Calculated properties

| compound | space group | case | method | remark | phonon thermal conductivity along the b axis at T = 300 K from r²SCAN Boltzmann transport calculations with the mass of one atomic species modified [W m-1 K-1] | r²SCAN Boltzmann transport lattice thermal conductivity κ_lat along c at 300 K with an artificial mass for one element [W m-1 K-1] |
|---|---|---|---|---|---|---|
| Hf2InN | P63/mmc | temperature: 300, mass of: N, mass: 56.0 | Boltzmann equation in r2SCAN, with N's mass set to 56 | without scattering by electrons; metallic, and in good metals electrons carry most of the heat; the lattice part leaves out scattering by electrons, so may be too high | 16.19 | 8.68 |